First-principles data

| Compound | Space group | System | Method | Remark | Result |
|---|---|---|---|---|---|
| Ta-Mo compound TaMo₅ | P4/mmm | - | r²SCAN | - | V_zz(Ta) 3.61 ×10²¹ V/m²; (V_xx − V_yy)/V_zz at the Ta site 0.00; magnitude of the Ta quadrupole coupling constant 277 MHz; maximum tantalum nuclear quadrupole resonance (NQR) frequency 59.3 MHz |
| SrCu4As2 | R-3m | holes | r2SCAN with spin–orbit coupling | The undoped crystal's own electrons and holes change the coefficient by 10 μV/K or more up to 10²¹ per cm³ at 300 K, up to 10²¹ at 600 K and up to 10²¹ at 900 K, and the second set's often at heavier doping and lower temperature too. Those values, of which some even have their sign reversed, hang on the overlap, and on giving electrons and holes the same relaxation time. r2SCAN can close a real gap. HSE06 gives these bands no gap | Seebeck coefficient α for a doping density of 1e+18/cm³ at room temperature -13 uV/K; Seebeck coefficient α for a doping density of 1e+19/cm³ at room temperature -13 uV/K; Seebeck coefficient α for a doping density of 1e+20/cm³ at room temperature -14 uV/K; Seebeck coefficient α for a doping density of 1e+21/cm³ at room temperature -10 uV/K |
| sodium cadmium gallium fluoride (NaCd₂GaF₈) | Cmmm | - | r²SCAN | - | number of 4d electrons per cadmium atom in filled states 10; centroid of the occupied Cd 4d PDOS (E_VBM = 0) -4.61 eV; number of 4s electrons per gallium atom in filled states 0.4; centroid of the occupied Ga 4s PDOS (E_VBM = 0) -5.40 eV; number of 4p electrons per gallium atom in filled states 0.5; centroid of the occupied Ga 4p PDOS (E_VBM = 0) -3.18 eV |
| AlHfInSi₄Y₃ | Pm | - | revTPSS | - | formation energy from the elements -0.73 eV per atom |
| magnesium nickel ruthenium silicide (MgNiRuSi) | F4̄3m | - | r²SCAN | - | electronic DOS at the Fermi energy 0.41 per eV per atom |
| Pt-Cu-In compound Pt₁₄CuIn | Amm2 | - | r²SCAN | - | V/N 15.3 Å^3/atom |
| sodium silver telluride (NaAgTe) | P4/nmm | - | PET-OMAD-S (machine-learned potential) | without LO-TO splitting | highest optical phonon frequency at Γ 144 cm-1 |
| Ba4SbAsO | I4mm | - | r2SCAN+rVV10 | - | elastic modulus c11 68.5 GPa; elastic modulus c12 27.2 GPa; elastic modulus c13 23.6 GPa; elastic modulus c33 65.7 GPa; elastic modulus c44 17.8 GPa; elastic modulus c66 24.9 GPa |
| cubic scandium dodecaboride (100)/orthorhombic potassium triselenide (010) junction | - | - | r2SCAN+rVV10 | - | shortest interatomic distance across the interface 2.08 Å; interfacial dipole -0.0705 eV |
| cubic gallium nitride (100) on top of cubic calcium sulfide (100) | - | - | r2SCAN+rVV10 with HSE06 band edges | - | band offset VBM(film) − VBM(substrate) 0.36 eV; band offset CBM(film) − CBM(substrate) -0.03 eV |
| Ho-Tl-In compound HoTlIn | Cmmm | (010)-oriented surface | r²SCAN | - | surface energy σ 0.84 J m-2 |
| CsLiAg2Cl4 | I-42m | - | r2SCAN+rVV10 | - | d_NN(Li–Cl) 2.34 Å; d_NN(Ag–Cl) 2.63 Å; d_NN(Cs–Cl) 3.32 Å |